{"formula": "Re2SeTe3", "sg": "P3m1", "xc": "rev-vdW-DF2", "unit cell volume [Å³]": 146.7, "number of formula units Z": 1}
{"formula": "YInS2 (yttrium indium sulfide)", "sg": "R-3m", "xc": "hybrid DFT (HSE06)", "unit cell volume (hexagonal axes, 12 atoms) [Å³]": 308.7, "volume per atom [Å³]": 25.72}
{"formula": "Zr2InC MAX phase", "xc": "RPBE", "unit cell volume [Å³]": 151.2, "number of atoms in the cell": 8}
{"formula": "La-Ni-Sn compound LaNi4Sn", "sg": "Cmmm", "xc": "HSE12", "unit cell volume [Å³]": 189.3, "number of atoms in the cell": 12}
{"formula": "Fe3CoNi2Ge3 (iron cobalt nickel germanide)", "sg": "Amm2", "xc": "SevenNet-l3i5 (machine-learned potential)", "unit cell volume (Z = 2) [Å³]": 225.0, "volume per atom [Å³]": 12.50}
{"formula": "Mo-Ir-Pt-Al compound Mo3IrPtAl3", "sg": "R3", "xc": "r2SCAN+rVV10", "unit cell volume (hexagonal axes) [Å³]": 357.1, "number of formula units Z": 3}
{"formula": "IBr", "sg": "P21/c", "xc": "rVV10", "unit cell volume [Å³]": 584.4, "number of atoms in the cell": 16, "volume per atom [Å³]": 36.52}
{"formula": "CdIn4Sb4Se", "sg": "R3m", "xc": "hybrid DFT (HSE06)", "unit cell volume (hexagonal axes, Z = 3) [Å³]": 1020}